Compound; Space group; Method; Conventional cell volume (Z = 2) [Å³]; Volume per atom [Å³]
WFe4; I4/m; PET-OMat-S (machine-learned potential); 115.7; 11.57